DFT results

tetragonal MnFe2Al3 (P4/mmm) by AM05 → near-Fermi-level density of states (DOS, window half-width ≈ 0.2 eV) 0.937 states/eV per atom, spin polarization near E_F -68.30 %, maximum spin magnetic moment on a single atom 2.147 μB
cubic perovskite SrNbO3 (Pm-3m), +1.6% biaxial strain in the (111) plane, other dimensions held by DFT-PBEsol → near-Fermi-level density of states (DOS, window half-width ≈ 0.2 eV) 0.245 states/eV per atom, strain energy per atom 7.880 meV atom⁻¹, mean in-plane stress σ_∥ (positive = tensile) 6.227 GPa
tetragonal Mn2InSn (P4/mmm) by DFT-PBEsol (remark: not the ground state) → near-Fermi-level density of states (DOS, window half-width ≈ 0.2 eV) 0.698 states/eV per atom, ⟨v_F⟩ 3.378 10⁵ m/s, spin polarization near E_F -10.27 %, maximum spin magnetic moment on a single atom 3.035 μB
hexagonal Ta3Zr3VBi2 (P-62m) by DFT-r2SCAN → near-Fermi-level density of states (DOS, window half-width ≈ 0.2 eV) 0.881 states/eV per atom
tetragonal UCuP2 (I4/mmm), +4.5% biaxial strain in the (001) plane by DFT-r2SCAN → near-Fermi-level density of states (DOS, window half-width ≈ 0.2 eV) 0.686 states/eV per atom, spin polarization near E_F 62.39 %, maximum spin magnetic moment on a single atom 1.837 μB
Nb2NiPt (P2/m), -0.75% biaxial strain in the (001) plane by SCAN+rVV10 → near-Fermi-level density of states (DOS, window half-width ≈ 0.2 eV) 0.933 states/eV per atom
tetragonal CaIrPtSi2 (P4/nmm) by DFT-PBEsol → near-Fermi-level density of states (DOS, window half-width ≈ 0.2 eV) 0.370 states/eV per atom, G_VRH 64.15 GPa, E_VRH 169.0 GPa, C11 240.5 GPa, C12 111.5 GPa, C13 116.1 GPa
orthorhombic NbTiMo4 (Cmmm) by WC+SOC → near-Fermi-level density of states (DOS, window half-width ≈ 0.2 eV) 0.592 states/eV per atom
BaLaCuSe4 (I4mm) by DFT-HSE06 → near-Fermi-level density of states (DOS, window half-width ≈ 0.2 eV) 0.182 states/eV per atom
La2AuZnSi2 (P-6m2), (11-20) surface, 10.6 Å film by DFT-PBEsol → near-Fermi-level density of states (DOS, window half-width ≈ 0.2 eV) 0.734 states/eV per atom
AuBiF6 (Fm-3m) by DFT-r2SCAN → near-Fermi-level density of states (DOS, window half-width ≈ 0.2 eV) 0.454 states/eV per atom
Pu2Rh2In (P4/mbm), (100) surface, 11.1 Å film by DFT (LDA) → near-Fermi-level density of states (DOS, window half-width ≈ 0.2 eV) 3.036 states/eV per atom, spin polarization near E_F 78.86 %, maximum spin magnetic moment on a single atom 4.768 μB
orthorhombic PdNiSi2 (Pmn21), on the lattice of CoNiSi2 by DFT-PBEsol → near-Fermi-level density of states (DOS, window half-width ≈ 0.2 eV) 0.270 states/eV per atom
tetragonal VCuAl2 (P4/mmm) by DFT-PBEsol → near-Fermi-level density of states (DOS, window half-width ≈ 0.2 eV) 0.409 states/eV per atom, ⟨v_F⟩ 3.765 10⁵ m/s, G_VRH 90.30 GPa, E_VRH 224.2 GPa, C11 245.3 GPa, C12 89.84 GPa
rhombohedral GeSi8C (R3m), (11-20) facet, 7.4 Å film by DFT-r2SCAN → near-Fermi-level density of states (DOS, window half-width ≈ 0.2 eV) 0.209 states/eV per atom
AuNi2InSn4 (P-3m1), +1% biaxial strain in the (11-20) plane, other dimensions held by HSE12 → near-Fermi-level density of states (DOS, window half-width ≈ 0.2 eV) 0.342 states/eV per atom, strain energy per atom 2.662 meV atom⁻¹, mean in-plane stress σ_∥ (positive = tensile) 2.015 GPa